Re5TiO18 (P-3m1, trigonal) was studied in r2SCAN, where its magnetic moment equals 0.00 μB/formula unit.
Within OFR2, B2 TiCo (Pm-3m) is found to have a magnetic moment of 0.9 μB/formula unit.
Mn2SiO4 (Pnma, orthorhombic) was studied in r²SCAN0 (remark: in its own antiferromagnetic order), where its magnetic moment equals 0.00 μB/formula unit.
RuTiSi4 (F222, orthorhombic) was studied in r2SCAN, where its magnetic moment equals 0.00 μB/formula unit.
Within r2SCAN, Sr2ZnWN4 (I-4) is found to have a magnetic moment of 0.00 μB/formula unit.
Al2In2Zn3CdAs4S4 (P1, triclinic) was studied in r2SCAN, where its magnetic moment equals 0.00 μB/formula unit.
wolframite-type MoMnO4 was studied in AM05 (remark: not the ground state), where its magnetic moment equals 4.99 μB/formula unit.
CrFe11Si4 (R-3m) was studied in r2SCAN, where its magnetic moment equals 0.00 μB/formula unit.
AgSO3 (P321) was studied in r²SCAN+rVV10, where its magnetic moment equals 0.00 μB/formula unit.
Within LDA, HfV3S3Se5 (Pm) (remark: another spin order may be lower) is found to have a magnetic moment of 2.41 μB/formula unit.
Within r²SCAN+rVV10, ScSbF6 (Pnma, orthorhombic) is found to have a magnetic moment of 0.00 μB/formula unit.
Y4Ra3O9 (R32, rhombohedral) was studied in r2SCAN, where its magnetic moment equals 0.00 μB/formula unit.
TaTiO4 (P2/c, monoclinic) was studied in r2SCAN, where its magnetic moment equals 1.00 μB/formula unit.
Ca2BaO3 (P-3m1, trigonal) was studied in r²SCAN0, where its magnetic moment equals 0.00 μB/formula unit.
AlPdHf (P-62m, hexagonal) was studied in r2SCAN, where its magnetic moment equals 0.00 μB/formula unit.
NiVO4 (Imma) was studied in r2SCAN (remark: other calculations of this phase find no net moment), where its magnetic moment equals 1.00 μB/formula unit.
Within r²SCAN+rVV10, InTeCl (P2_1/m, monoclinic) is found to have a magnetic moment of 0.00 μB/formula unit.
Within r²SCAN+rVV10, C6O3N6 (P6_3/m, hexagonal) is found to have a magnetic moment of 0.00 μB/formula unit.
In8TiSi7O28 (Cm) was studied in r²SCANh, where its magnetic moment equals 0.00 μB/formula unit.
Fe13Ge2 (P-1, triclinic) was studied in r2SCAN, where its magnetic moment equals 33.44 μB/formula unit.
Within r2SCAN, Ti2NbAl2 (P21/m) is found to have a magnetic moment of 0.00 μB/formula unit.
Within PBEsol, IrRuK4O6 (C2, monoclinic) (remark: another spin order may be lower) is found to have a magnetic moment of 1.38 μB/formula unit.
Within r2SCAN, Co2La2SrO7 (Cm, monoclinic) (remark: another spin order may be lower) is found to have a magnetic moment of 4.28 μB/formula unit.
IrRuMoO6 (P-3m1, trigonal) was studied in HSE06 (remark: another spin order may be lower), where its magnetic moment equals 1.90 μB/formula unit.